Computed values

- Cu2 La1 Lu1 O2 Se2 (P4mm, No. 99): r2SCAN meta-GGA static dielectric constant 21.0
- germanium-selenium-sulfur glass (46 at.% Ge, 40 at.% Se and 14 at.% S): r2SCAN meta-GGA (remark: a learned potential made the glass) static dielectric constant 17.610